Calculated properties

## SbAs2Se6 (space group C2/c)
r²SCAN+rVV10 results
remark: metallic, and in good metals electrons carry most of the heat
κ_e at 300 K (Wiedemann–Franz, r2SCAN): 3.0 W m⁻¹ K⁻¹
B/G: 1.59
speed of longitudinal sound waves: 3.12 km s⁻¹
transverse speed of sound: 1.83 km s⁻¹
average sound speed v_avg: 2.02 km s⁻¹
θ_D: 205 K
lower limit of lattice thermal conductivity: 0.44 W m⁻¹ K⁻¹

## Ni2PdPtSi2 (space group P4mm)
r2SCAN results
remark: metallic, and in good metals electrons carry most of the heat
electronic thermal conductivity κ_e at 300 K estimated using the Wiedemann-Franz law: 67 W m⁻¹ K⁻¹
B/G: 2.80
speed of longitudinal sound waves: 5.53 km s⁻¹
transverse speed of sound: 2.72 km s⁻¹
average sound speed v_avg: 3.05 km s⁻¹
θ_D: 391 K
lower limit of lattice thermal conductivity: 1.1 W m⁻¹ K⁻¹

## LaYIrZn (space group F-43m)
r2SCAN results
remark: metallic, and in good metals electrons carry most of the heat
electronic thermal conductivity κ_e at 300 K estimated using the Wiedemann-Franz law: 27 W m⁻¹ K⁻¹
B/G: 3.17
speed of longitudinal sound waves: 3.76 km s⁻¹
transverse speed of sound: 1.77 km s⁻¹
average sound speed v_avg: 2.00 km s⁻¹
θ_D: 210 K
lower limit of lattice thermal conductivity: 0.51 W m⁻¹ K⁻¹

## CoAuSn4 (space group P4/mmm)
r2SCAN results
remark: metallic, and in good metals electrons carry most of the heat
electronic thermal conductivity κ_e at 300 K estimated using the Wiedemann-Franz law: 39 W m⁻¹ K⁻¹
B/G: 3.37
speed of longitudinal sound waves: 3.50 km s⁻¹
transverse speed of sound: 1.61 km s⁻¹
average sound speed v_avg: 1.82 km s⁻¹
θ_D: 192 K
lower limit of lattice thermal conductivity: 0.47 W m⁻¹ K⁻¹

## BaPdSn2 (space group R-3m)
r2SCAN results
remark: metallic, and in good metals electrons carry most of the heat
electronic thermal conductivity κ_e at 300 K estimated using the Wiedemann-Franz law: 31 W m⁻¹ K⁻¹
B/G: 2.02
speed of longitudinal sound waves: 3.62 km s⁻¹
transverse speed of sound: 1.97 km s⁻¹
average sound speed v_avg: 2.20 km s⁻¹
θ_D: 214 K
lower limit of lattice thermal conductivity: 0.45 W m⁻¹ K⁻¹

## MgGa3 (space group I4/mmm)
r2SCAN results
remark: metallic, and in good metals electrons carry most of the heat
electronic thermal conductivity κ_e at 300 K estimated using the Wiedemann-Franz law: 58 W m⁻¹ K⁻¹
B/G: 3.48
speed of longitudinal sound waves: 3.84 km s⁻¹
transverse speed of sound: 1.75 km s⁻¹
average sound speed v_avg: 1.97 km s⁻¹
θ_D: 225 K
lower limit of lattice thermal conductivity: 0.60 W m⁻¹ K⁻¹

## YPdPt2 (space group P4/mmm)
r2SCAN results
remark: metallic, and in good metals electrons carry most of the heat
electronic thermal conductivity κ_e at 300 K estimated using the Wiedemann-Franz law: 56 W m⁻¹ K⁻¹
B/G: 2.54
speed of longitudinal sound waves: 4.26 km s⁻¹
transverse speed of sound: 2.17 km s⁻¹
average sound speed v_avg: 2.43 km s⁻¹
θ_D: 280 K
lower limit of lattice thermal conductivity: 0.72 W m⁻¹ K⁻¹

## ZrIn2Ga (space group I4/mmm)
r2SCAN results
remark: metallic, and in good metals electrons carry most of the heat
electronic thermal conductivity κ_e at 300 K estimated using the Wiedemann-Franz law: 64 W m⁻¹ K⁻¹
B/G: 1.48
speed of longitudinal sound waves: 4.75 km s⁻¹
transverse speed of sound: 2.83 km s⁻¹
average sound speed v_avg: 3.13 km s⁻¹
θ_D: 340 K
lower limit of lattice thermal conductivity: 0.77 W m⁻¹ K⁻¹

## Na2CdPb (space group F-43m)
r2SCAN results
remark: metallic, and in good metals electrons carry most of the heat
electronic thermal conductivity κ_e at 300 K estimated using the Wiedemann-Franz law: 33 W m⁻¹ K⁻¹
B/G: 1.79
speed of longitudinal sound waves: 2.85 km s⁻¹
transverse speed of sound: 1.61 km s⁻¹
average sound speed v_avg: 1.79 km s⁻¹
θ_D: 182 K
lower limit of lattice thermal conductivity: 0.39 W m⁻¹ K⁻¹

## ScNiGe (space group Pnma)
r2SCAN results
remark: metallic, and in good metals electrons carry most of the heat
electronic thermal conductivity κ_e at 300 K estimated using the Wiedemann-Franz law: 22 W m⁻¹ K⁻¹
B/G: 1.94
speed of longitudinal sound waves: 5.95 km s⁻¹
transverse speed of sound: 3.29 km s⁻¹
average sound speed v_avg: 3.67 km s⁻¹
θ_D: 439 K
lower limit of lattice thermal conductivity: 1.1 W m⁻¹ K⁻¹

## CaZnAl (space group C2/m)
r2SCAN results
remark: metallic, and in good metals electrons carry most of the heat
electronic thermal conductivity κ_e at 300 K estimated using the Wiedemann-Franz law: 30 W m⁻¹ K⁻¹
B/G: 1.43
speed of longitudinal sound waves: 5.48 km s⁻¹
transverse speed of sound: 3.29 km s⁻¹
average sound speed v_avg: 3.64 km s⁻¹
θ_D: 390 K
lower limit of lattice thermal conductivity: 0.87 W m⁻¹ K⁻¹

## Hf2Si (space group I4/mcm), at 300 K
r2SCAN results
remark: metallic, and in good metals electrons carry most of the heat; the lattice part leaves out scattering by electrons, so may be too high
electronic thermal conductivity κ_e at 300 K estimated using the Wiedemann-Franz law: 32 W m⁻¹ K⁻¹
lattice thermal conductivity along the a axis: 46 W m⁻¹ K⁻¹
LTC along the b-axis: 46 W m⁻¹ K⁻¹
c-axis lattice thermal conductivity: 53 W m⁻¹ K⁻¹

## BaCuZn (space group P-6m2)
r2SCAN results
remark: metallic, and in good metals electrons carry most of the heat
electronic thermal conductivity κ_e at 300 K estimated using the Wiedemann-Franz law: 29 W m⁻¹ K⁻¹
B/G: 4.41
speed of longitudinal sound waves: 2.90 km s⁻¹
transverse speed of sound: 1.21 km s⁻¹
average sound speed v_avg: 1.37 km s⁻¹
θ_D: 137 K
lower limit of lattice thermal conductivity: 0.33 W m⁻¹ K⁻¹

## Ba3Nb4O12 (space group Im-3m)
Boltzmann equation in r²SCAN results
remark: without scattering by electrons; metallic, and in good metals electrons carry most of the heat; the lattice part leaves out scattering by electrons, so may be too high
κ_e at 300 K (Wiedemann–Franz, r2SCAN): 39.00 W m⁻¹ K⁻¹
anisotropy factor κ_lat(max)/κ_lat(min) at T = 300 K from the BTE with the r2SCAN meta-GGA: 1.00
lowest directional κ_L at 300 K (r2SCAN): 9.35 W m⁻¹ K⁻¹
average κ_L at 300 K (BTE, r2SCAN): 9.35 W m⁻¹ K⁻¹

## SrRhAl4Si2 (space group P4/mmm)
r2SCAN results
remark: metallic, and in good metals electrons carry most of the heat
electronic thermal conductivity κ_e at 300 K estimated using the Wiedemann-Franz law: 27 W m⁻¹ K⁻¹
B/G: 1.61
speed of longitudinal sound waves: 6.60 km s⁻¹
transverse speed of sound: 3.85 km s⁻¹
average sound speed v_avg: 4.27 km s⁻¹
θ_D: 482 K
lower limit of lattice thermal conductivity: 1.1 W m⁻¹ K⁻¹

## Mn2Ga5 (space group P4/mbm), evaluated at temperature T = 300 K
r2SCAN results
remark: metallic, and in good metals electrons carry most of the heat; the lattice part leaves out scattering by electrons, so may be too high
PBEsol Wiedemann-Franz electronic thermal conductivity κ_el at 300 K: 21 W m⁻¹ K⁻¹
lattice thermal conductivity along the a axis: 3.2 W m⁻¹ K⁻¹
LTC along the b-axis: 3.2 W m⁻¹ K⁻¹
c-axis lattice thermal conductivity: 9.1 W m⁻¹ K⁻¹